Simulation summary

We ran r2SCAN with HSE06 band edges on a TiFe contact to Ge (100) (remark: this method failed its lab check) and found that its n-type SBH is 0.38 eV and its p-type SBH is 0.27 eV.
We ran r2SCAN+rVV10 on ordered AgAlTe0.5Se1.5 [C2] (at a temperature of 300 K) and found that its force from third-order IFCs as % of that from second-order IFCs at classical thermal displacements is 21, its 4ph percentage of the scattering rate of heat-carrying modes is 28 and its coherences' conductivity κ_C as a percentage of total lattice thermal conductivity is 17.
When GdMo2Al4 [I4/mmm] is calculated with r2SCAN, the imaginary part of the interband dielectric function at 3 eV is 13 and the imaginary part of the interband dielectric function at 5 eV is 12.
When Cr2UVO8 [Cmmm] is calculated with HSE06, the maximum absolute site-projected moment within Cr spheres is 2.44 μB, the maximum absolute site-projected moment within V spheres is 0.86 μB and the maximum absolute site-projected moment within U spheres is 0.13 μB.